Be2 Hg1 Se5 Zn2 (R3m), uniaxial [11-20] strain of +0.75% | r2SCAN | CBM effective mass 0.15 m0
Ag3 Ga8 Tb3 (Immm) | r2SCAN | optical absorption per unit volume of a small spherical particle in water between 400 and 700 nm 10 μm²/μm³ | optical absorption per unit volume of a small spherical particle in water between 700 and 1350 nm 3.6 μm²/μm³
Cl6 Cs1 In2 Tl3 (C2/m) | r2SCAN+rVV10 | conduction-band effective mass at 6° from the c axis 0.37 m0 | m_e* (6° from a*) 0.64 m0 | m_e* along b 0.75 m0
Ti5Sn2As2 (Cmce) | r2SCAN | formation energy -0.66 eV atom⁻¹
CsCl-type ScIr, holes | r2SCAN+SOC (remark: The undoped crystal's own electrons and holes change the coefficient by 10 μV/K or more up to 10²⁰ per cm³ at 300 K, up to 10²¹ at 600 K and up to 10²¹ at 900 K, and the second set's often at heavier doping and lower temperature too. Those values, of which some even have their sign reversed, hang on the overlap, and on giving electrons and holes the same relaxation time. HSE06 gives these bands no gap) | peak thermoelectric power factor per relaxation time at 300 K 2.1 ×10¹⁰ W/(m K² s) | peak thermoelectric power factor per relaxation time at 600 K 10 ×10¹⁰ W/(m K² s) | peak thermoelectric power factor per relaxation time at 900 K 13 ×10¹⁰ W/(m K² s)
F-43m GaSb(110) on Fddd Sc2Se3(001) | r2SCAN+rVV10 with HSE06 band edges | VBO (GaSb relative to Sc2Se3) 1.00 eV | CBO (GaSb relative to Sc2Se3) 0.37 eV
Co1 Fe4 Ga2 (R-3m) | r2SCAN | absorptive part of the interband relative permittivity at 3 eV 11 | absorptive part of the interband relative permittivity at 5 eV 7.0
BaRuO3 (P21/m) | LDA | computed E_g (direct) 0.665 eV
Ag1 Li2 Pb1 (F-43m) | r2SCAN | CIELAB lightness L* 55 | a* value 41 | colour coordinate b* -20 | chroma C* 46
CuInTeS (I212121), electrons | HSE06+SOC | peak thermoelectric power factor per relaxation time at 300 K 1.2 ×10¹⁰ W/(m K² s) | peak thermoelectric power factor per relaxation time at 600 K 4.0 ×10¹⁰ W/(m K² s) | peak thermoelectric power factor per relaxation time at 900 K 11 ×10¹⁰ W/(m K² s)
Cu2 Ta1 Zn3 (P4/mmm) | r2SCAN | electronic DOS at the Fermi energy 0.33 per eV per atom
Ag2 Ca4 Sr1 (P2_1/m) | r2SCAN | electronic DOS at the Fermi energy 0.83 per eV per atom